Computed values

- orthorhombic B6NSb5 [Pmm2, #25]: DFT-LDA (remark: doubtful: it includes the strain energy of another functional's geometry) ΔH_f 0.45 eV/atom
- rhombohedral Co3ScBa [R3m, #160]: r²SCAN ΔH_f 0.26 eV/atom
- Ru6Ga5P [Immm]: HSE ΔH_f -0.51 eV/atom
- monoclinic AuPtF4 [C2/m, #12]: GGA-PBEsol ΔH_f -0.79 eV/atom
- monoclinic NbZn35O36 [Cm, #8]: r²SCAN ΔH_f -1.62 eV/atom
- orthorhombic RhNi3Nb4 [Pmmm, #47]: DFT-LDA (remark: doubtful: it includes the strain energy of another functional's geometry) ΔH_f -0.21 eV/atom
- monoclinic Ga3BNAs3 [Cm, #8]: HSE ΔH_f -0.11 eV/atom
- tetragonal PtPdRhFe [I-4m2, #119]: r²SCAN ΔH_f -0.16 eV/atom
- C15 Al2Ca: r²SCAN+D3 ΔH_f -0.37 eV/atom; vs experiment: formation enthalpy -100 kJ/mol
- BaSnO3 [R-3c]: DFT-LDA (remark: doubtful: it includes the strain energy of another functional's geometry) ΔH_f -2.66 eV/atom
- BaPdS2 [Cmcm]: r²SCAN+rVV10 ΔH_f -1.44 eV/atom
- orthorhombic IrY3O7 [Cmcm, #63]: r²SCAN ΔH_f -2.94 eV/atom